Simulation summary

As2P [C2/m] by HSE06 + spin-orbit coupling → equilibrium electron-hole pair density of the undoped crystal at 900 K 1.2e+16 per cm³
MgBeSn₂P₄ [I-4] by HSE06 + spin-orbit coupling → equilibrium electron-hole pair density of the undoped crystal at 900 K 8.9e+14 per cm³
SrLaTa₂O₃N₃ [P1] by r2SCAN + spin-orbit coupling → equilibrium electron-hole pair density of the undoped crystal at 900 K 4.5e+16 per cm³
Be₂Si₂AsP₃ [C2] by HSE06 + spin-orbit coupling → equilibrium electron-hole pair density of the undoped crystal at 900 K 2.4e+15 per cm³
HgCd₂SeS₂ [Cmc2₁] by r2SCAN + spin-orbit coupling (remark: The undoped crystal's own electrons and holes change the coefficient by 10 μV/K or more up to 10¹⁸ per cm³ at 900 K, and the second set's often at heavier doping and lower temperature too. Those values hang on the gap, and on giving electrons and holes the same relaxation time. r2SCAN usually makes a gap too narrow. HSE06 gives these bands a gap of 1.34 eV) → equilibrium electron-hole pair density of the undoped crystal at 600 K 5.7e+15 per cm³, equilibrium electron-hole pair density of the undoped crystal at 900 K 1.7e+17 per cm³
PrAgSn [P6₃mc] by HSE06 hybrid DFT → equilibrium electron-hole pair density of the undoped crystal at 300 K 2.4e+20 per cm³, equilibrium electron-hole pair density of the undoped crystal at 600 K 2.7e+20 per cm³, equilibrium electron-hole pair density of the undoped crystal at 900 K 3.1e+20 per cm³
Nb2Ru3Si2 [R3m] by r2SCAN + spin-orbit coupling (remark: The undoped crystal's own electrons and holes change the coefficient by 10 μV/K or more up to 10¹⁸ per cm³ at 300 K, up to 10²⁰ at 600 K and up to 10²⁰ at 900 K, and the second set's often at heavier doping and lower temperature too. Those values, of which some even have their sign reversed, hang on the gap, and on giving electrons and holes the same relaxation time. HSE06 gives these bands a gap of 0.65 eV) → equilibrium electron-hole pair density of the undoped crystal at 300 K 3.1e+17 per cm³, equilibrium electron-hole pair density of the undoped crystal at 600 K 8.5e+18 per cm³, equilibrium electron-hole pair density of the undoped crystal at 900 K 3.8e+19 per cm³
As2Se3 [P-1] by r2SCAN + spin-orbit coupling → equilibrium electron-hole pair density of the undoped crystal at 900 K 2.7e+16 per cm³
Ag3AsO4 [P-43n] by HSE06 + spin-orbit coupling → equilibrium electron-hole pair density of the undoped crystal at 900 K 6.6e+16 per cm³
La5Pb3P [P63/mcm] by r2SCAN + spin-orbit coupling (remark: The undoped crystal's own electrons and holes change the coefficient by 10 μV/K or more up to 10²⁰ per cm³ at 300 K, up to 10²¹ at 600 K and up to 10²¹ at 900 K, and the second set's often at heavier doping and lower temperature too. Those values, of which some even have their sign reversed, hang on the gap, and on giving electrons and holes the same relaxation time. r2SCAN can close a real gap. HSE06 gives these bands no gap) → equilibrium electron-hole pair density of the undoped crystal at 300 K 5.8e+19 per cm³, equilibrium electron-hole pair density of the undoped crystal at 600 K 2.1e+20 per cm³, equilibrium electron-hole pair density of the undoped crystal at 900 K 4.5e+20 per cm³
HfZr₂Ni₄Sb₄ [I-42m] by r2SCAN + spin-orbit coupling (remark: The undoped crystal's own electrons and holes change the coefficient by 10 μV/K or more up to 10¹⁸ per cm³ at 600 K and up to 10¹⁹ at 900 K, and the second set's often at heavier doping and lower temperature too. Those values, of which some even have their sign reversed, hang on the gap, and on giving electrons and holes the same relaxation time. HSE06 gives these bands a gap of 0.82 eV) → equilibrium electron-hole pair density of the undoped crystal at 600 K 1.7e+17 per cm³, equilibrium electron-hole pair density of the undoped crystal at 900 K 4.2e+18 per cm³
Ag₂InAlSe₄ [I-4] by HSE06 + spin-orbit coupling → equilibrium electron-hole pair density of the undoped crystal at 900 K 2.1e+15 per cm³
CdIn₄As₄S [R3m] by r2SCAN + spin-orbit coupling (remark: The undoped crystal's own electrons and holes change the coefficient by 10 μV/K or more up to 10¹⁸ per cm³ at 300 K, up to 10¹⁹ at 600 K and up to 10²⁰ at 900 K, and the second set's often at heavier doping and lower temperature too. Those values, of which some even have their sign reversed, hang on the gap, and on giving electrons and holes the same relaxation time. r2SCAN usually makes a gap too narrow. HSE06 gives these bands a gap of 0.39 eV) → equilibrium electron-hole pair density of the undoped crystal at 300 K 1.3e+17 per cm³, equilibrium electron-hole pair density of the undoped crystal at 600 K 1.1e+18 per cm³, equilibrium electron-hole pair density of the undoped crystal at 900 K 3.3e+18 per cm³
BaMgSi [Pnma] by r2SCAN + spin-orbit coupling (remark: The undoped crystal's own electrons and holes change the coefficient by 10 μV/K or more up to 10¹⁸ per cm³ at 300 K, up to 10¹⁹ at 600 K and up to 10²⁰ at 900 K, and the second set's often at heavier doping and lower temperature too. Those values hang on the gap, and on giving electrons and holes the same relaxation time. r2SCAN usually makes a gap too narrow. HSE06 gives these bands a gap of 0.37 eV) → equilibrium electron-hole pair density of the undoped crystal at 300 K 1.7e+17 per cm³, equilibrium electron-hole pair density of the undoped crystal at 600 K 6.4e+18 per cm³, equilibrium electron-hole pair density of the undoped crystal at 900 K 2.9e+19 per cm³
Cu₂ZnSnS₄ [Pmn2₁] by HSE06 + spin-orbit coupling → equilibrium electron-hole pair density of the undoped crystal at 900 K 2.1e+16 per cm³
Cu₃VTe₂S₂ [Cmm2] by r2SCAN + spin-orbit coupling (remark: The undoped crystal's own electrons and holes change the coefficient by 10 μV/K or more up to 10¹⁸ per cm³ at 600 K and up to 10¹⁹ at 900 K, and the second set's often at heavier doping and lower temperature too. Those values hang on the gap, and on giving electrons and holes the same relaxation time. r2SCAN usually makes a gap too narrow) → equilibrium electron-hole pair density of the undoped crystal at 600 K 2.8e+17 per cm³, equilibrium electron-hole pair density of the undoped crystal at 900 K 5.2e+18 per cm³